First-principles data

formula  symmetry  functional  result
ScNi4Au  F-43m  DFT-r2SCAN  Drude plasma frequency 3.20 eV; root mean square (RMS) electron velocity on the Fermi surface 2.31 ×10⁵ m/s; ρλ 13.9 ×10⁻¹⁶ Ω m²; spin polarization of the current -4 %
Y2PdAl6Si4  R-3m  DFT-r2SCAN  Drude plasma frequency 3.93 eV; root mean square (RMS) electron velocity on the Fermi surface 7.25 ×10⁵ m/s; ρλ 24.3 ×10⁻¹⁶ Ω m²; ħω_p,min 1.94 eV; largest principal value of ω_p 4.61 eV; product of resistivity and electron mean free path along the most favourable axis 17.9 ×10⁻¹⁶ Ω m²
Nb3Fe8Al  P3m1  DFT-r2SCAN  Drude plasma frequency 2.23 eV; root mean square (RMS) electron velocity on the Fermi surface 1.84 ×10⁵ m/s; ρλ 20.2 ×10⁻¹⁶ Ω m²; ħω_p,min 2.20 eV; largest principal value of ω_p 2.25 eV; product of resistivity and electron mean free path along the most favourable axis 19.9 ×10⁻¹⁶ Ω m²
Ba2RhPd3As4  P-4m2  DFT-r2SCAN  Drude plasma frequency 4.05 eV; root mean square (RMS) electron velocity on the Fermi surface 4.81 ×10⁵ m/s; ρλ 15.7 ×10⁻¹⁶ Ω m²; ħω_p,min 1.16 eV; largest principal value of ω_p 4.89 eV; product of resistivity and electron mean free path along the most favourable axis 10.9 ×10⁻¹⁶ Ω m²
Pt12Ga3Sn  P4/mmm  DFT-r2SCAN  Drude plasma frequency 2.83 eV; root mean square (RMS) electron velocity on the Fermi surface 2.93 ×10⁵ m/s; ρλ 19.2 ×10⁻¹⁶ Ω m²; ħω_p,min 2.50 eV; largest principal value of ω_p 2.98 eV; product of resistivity and electron mean free path along the most favourable axis 17.2 ×10⁻¹⁶ Ω m²
PtCu6Zn2  C2/m  DFT-r2SCAN  Drude plasma frequency 7.14 eV; root mean square (RMS) electron velocity on the Fermi surface 9.46 ×10⁵ m/s; ρλ 9.50 ×10⁻¹⁶ Ω m²; ħω_p,min 5.76 eV; largest principal value of ω_p 7.95 eV; product of resistivity and electron mean free path along the most favourable axis 7.70 ×10⁻¹⁶ Ω m²
V4Mo2In3C3  C2/c  DFT-r2SCAN  Drude plasma frequency 2.92 eV; root mean square (RMS) electron velocity on the Fermi surface 2.70 ×10⁵ m/s; ρλ 16.8 ×10⁻¹⁶ Ω m²; ħω_p,min 2.25 eV; largest principal value of ω_p 3.27 eV; product of resistivity and electron mean free path along the most favourable axis 13.9 ×10⁻¹⁶ Ω m²
CrMnIrSi  F-43m  DFT-r2SCAN  Drude plasma frequency 1.68 eV; root mean square (RMS) electron velocity on the Fermi surface 1.80 ×10⁵ m/s; ρλ 41.0 ×10⁻¹⁶ Ω m²; spin polarization of the current 100 %
CrMnFeGa  F-43m  DFT-r2SCAN  Drude plasma frequency 2.92 eV; root mean square (RMS) electron velocity on the Fermi surface 2.57 ×10⁵ m/s; ρλ 17.7 ×10⁻¹⁶ Ω m²; spin polarization of the current 87 %
Pd6In3Ga  P21/m  DFT-r2SCAN  Drude plasma frequency 5.21 eV; root mean square (RMS) electron velocity on the Fermi surface 6.78 ×10⁵ m/s; ρλ 12.9 ×10⁻¹⁶ Ω m²; ħω_p,min 4.56 eV; largest principal value of ω_p 5.96 eV; product of resistivity and electron mean free path along the most favourable axis 10.2 ×10⁻¹⁶ Ω m²
PrPtAl  Pnma  DFT-r2SCAN  Drude plasma frequency 3.10 eV; root mean square (RMS) electron velocity on the Fermi surface 3.58 ×10⁵ m/s; ρλ 20.9 ×10⁻¹⁶ Ω m²; ħω_p,min 2.57 eV; largest principal value of ω_p 3.43 eV; product of resistivity and electron mean free path along the most favourable axis 18.0 ×10⁻¹⁶ Ω m²
CaPdAl3  Pnma  DFT-r2SCAN  Drude plasma frequency 3.72 eV; root mean square (RMS) electron velocity on the Fermi surface 5.90 ×10⁵ m/s; ρλ 22.4 ×10⁻¹⁶ Ω m²; ħω_p,min 2.69 eV; largest principal value of ω_p 4.91 eV; product of resistivity and electron mean free path along the most favourable axis 13.6 ×10⁻¹⁶ Ω m²
Hf6Rh5Zn  Immm  DFT-r2SCAN  Drude plasma frequency 3.69 eV; root mean square (RMS) electron velocity on the Fermi surface 3.57 ×10⁵ m/s; ρλ 14.0 ×10⁻¹⁶ Ω m²; ħω_p,min 3.05 eV; largest principal value of ω_p 4.17 eV; product of resistivity and electron mean free path along the most favourable axis 10.8 ×10⁻¹⁶ Ω m²
BaScOsO6  P312  DFT-r2SCAN  Drude plasma frequency 0.57 eV; root mean square (RMS) electron velocity on the Fermi surface 0.79 ×10⁵ m/s; ρλ 126 ×10⁻¹⁶ Ω m²; ħω_p,min 0.51 eV; largest principal value of ω_p 0.68 eV; product of resistivity and electron mean free path along the most favourable axis 90.0 ×10⁻¹⁶ Ω m²
PtSc6Se5  C2/m  DFT-r2SCAN  Drude plasma frequency 1.40 eV; root mean square (RMS) electron velocity on the Fermi surface 2.54 ×10⁵ m/s; ρλ 68.1 ×10⁻¹⁶ Ω m²; ħω_p,min 1.34 eV; largest principal value of ω_p 1.50 eV; product of resistivity and electron mean free path along the most favourable axis 58.2 ×10⁻¹⁶ Ω m²
K3CrNp3S8  R-3m  r2SCAN+rVV10  Drude plasma frequency 0.97 eV; root mean square (RMS) electron velocity on the Fermi surface 2.32 ×10⁵ m/s; ρλ 124 ×10⁻¹⁶ Ω m²; ħω_p,min 0.03 eV; largest principal value of ω_p 1.19 eV; product of resistivity and electron mean free path along the most favourable axis 82.7 ×10⁻¹⁶ Ω m²
Sr4In3Ga  Pmm2  DFT-r2SCAN  Drude plasma frequency 3.36 eV; root mean square (RMS) electron velocity on the Fermi surface 5.45 ×10⁵ m/s; ρλ 25.9 ×10⁻¹⁶ Ω m²; ħω_p,min 1.20 eV; largest principal value of ω_p 5.31 eV; product of resistivity and electron mean free path along the most favourable axis 11.4 ×10⁻¹⁶ Ω m²
Ca2Ni3P4  P-4m2  DFT-r2SCAN  Drude plasma frequency 3.95 eV; root mean square (RMS) electron velocity on the Fermi surface 4.53 ×10⁵ m/s; ρλ 14.7 ×10⁻¹⁶ Ω m²; ħω_p,min 3.57 eV; largest principal value of ω_p 4.13 eV; product of resistivity and electron mean free path along the most favourable axis 13.1 ×10⁻¹⁶ Ω m²
Mg3Ni2Zn  Fd-3m  DFT-r2SCAN  Drude plasma frequency 3.88 eV; root mean square (RMS) electron velocity on the Fermi surface 3.65 ×10⁵ m/s; ρλ 13.1 ×10⁻¹⁶ Ω m²
SrAg3Al2  Cmcm  DFT-r2SCAN  Drude plasma frequency 3.88 eV; root mean square (RMS) electron velocity on the Fermi surface 5.82 ×10⁵ m/s; ρλ 20.6 ×10⁻¹⁶ Ω m²; ħω_p,min 3.61 eV; largest principal value of ω_p 4.34 eV; product of resistivity and electron mean free path along the most favourable axis 17.4 ×10⁻¹⁶ Ω m²
AuTl2  I4/mcm  DFT-r2SCAN  Drude plasma frequency 5.24 eV; root mean square (RMS) electron velocity on the Fermi surface 9.00 ×10⁵ m/s; ρλ 17.4 ×10⁻¹⁶ Ω m²; ħω_p,min 4.56 eV; largest principal value of ω_p 5.55 eV; product of resistivity and electron mean free path along the most favourable axis 16.0 ×10⁻¹⁶ Ω m²
SrZn11Ga  C2/m  DFT-r2SCAN  Drude plasma frequency 5.60 eV; root mean square (RMS) electron velocity on the Fermi surface 9.73 ×10⁵ m/s; ρλ 16.3 ×10⁻¹⁶ Ω m²; ħω_p,min 4.82 eV; largest principal value of ω_p 6.89 eV; product of resistivity and electron mean free path along the most favourable axis 11.8 ×10⁻¹⁶ Ω m²
Y2ZrZn3  P-3m1  DFT-r2SCAN  Drude plasma frequency 2.57 eV; root mean square (RMS) electron velocity on the Fermi surface 3.17 ×10⁵ m/s; ρλ 25.7 ×10⁻¹⁶ Ω m²; ħω_p,min 2.49 eV; largest principal value of ω_p 2.73 eV; product of resistivity and electron mean free path along the most favourable axis 23.9 ×10⁻¹⁶ Ω m²
Mg8Au2Ga  Immm  DFT-r2SCAN  Drude plasma frequency 5.59 eV; root mean square (RMS) electron velocity on the Fermi surface 9.24 ×10⁵ m/s; ρλ 15.2 ×10⁻¹⁶ Ω m²; ħω_p,min 5.26 eV; largest principal value of ω_p 6.08 eV; product of resistivity and electron mean free path along the most favourable axis 13.2 ×10⁻¹⁶ Ω m²
Sc2NbGe2  P4/mbm  DFT-r2SCAN  Drude plasma frequency 2.13 eV; root mean square (RMS) electron velocity on the Fermi surface 3.09 ×10⁵ m/s; ρλ 35.0 ×10⁻¹⁶ Ω m²; ħω_p,min 1.11 eV; largest principal value of ω_p 2.49 eV; product of resistivity and electron mean free path along the most favourable axis 26.2 ×10⁻¹⁶ Ω m²
Sc2MoRh9  P4/mmm  DFT-r2SCAN  Drude plasma frequency 4.80 eV; root mean square (RMS) electron velocity on the Fermi surface 3.75 ×10⁵ m/s; ρλ 9.17 ×10⁻¹⁶ Ω m²; ħω_p,min 4.25 eV; largest principal value of ω_p 5.06 eV; product of resistivity and electron mean free path along the most favourable axis 8.24 ×10⁻¹⁶ Ω m²
PtAu6Zn  I4/mmm  DFT-r2SCAN  Drude plasma frequency 6.68 eV; root mean square (RMS) electron velocity on the Fermi surface 9.37 ×10⁵ m/s; ρλ 11.2 ×10⁻¹⁶ Ω m²; ħω_p,min 6.63 eV; largest principal value of ω_p 6.78 eV; product of resistivity and electron mean free path along the most favourable axis 10.7 ×10⁻¹⁶ Ω m²
Sc3RhPd2Sn3  P-62m  DFT-r2SCAN  Drude plasma frequency 2.83 eV; root mean square (RMS) electron velocity on the Fermi surface 4.54 ×10⁵ m/s; ρλ 29.0 ×10⁻¹⁶ Ω m²; ħω_p,min 0.82 eV; largest principal value of ω_p 4.75 eV; product of resistivity and electron mean free path along the most favourable axis 10.6 ×10⁻¹⁶ Ω m²
Y4Rh7Si6  Im-3m  DFT-r2SCAN  Drude plasma frequency 2.59 eV; root mean square (RMS) electron velocity on the Fermi surface 2.77 ×10⁵ m/s; ρλ 21.7 ×10⁻¹⁶ Ω m²
La2Au5Zn3  Ibam  DFT-r2SCAN  Drude plasma frequency 3.83 eV; root mean square (RMS) electron velocity on the Fermi surface 4.86 ×10⁵ m/s; ρλ 17.4 ×10⁻¹⁶ Ω m²; ħω_p,min 3.61 eV; largest principal value of ω_p 4.22 eV; product of resistivity and electron mean free path along the most favourable axis 13.7 ×10⁻¹⁶ Ω m²
YMnAl  Pnma  DFT-r2SCAN  Drude plasma frequency 1.85 eV; root mean square (RMS) electron velocity on the Fermi surface 2.92 ×10⁵ m/s; ρλ 45.2 ×10⁻¹⁶ Ω m²; ħω_p,min 1.70 eV; largest principal value of ω_p 1.94 eV; product of resistivity and electron mean free path along the most favourable axis 39.9 ×10⁻¹⁶ Ω m²
Sc6BiAs3P2  C2/m  DFT-r2SCAN  Drude plasma frequency 2.43 eV; root mean square (RMS) electron velocity on the Fermi surface 5.83 ×10⁵ m/s; ρλ 50.2 ×10⁻¹⁶ Ω m²; ħω_p,min 2.32 eV; largest principal value of ω_p 2.54 eV; product of resistivity and electron mean free path along the most favourable axis 46.7 ×10⁻¹⁶ Ω m²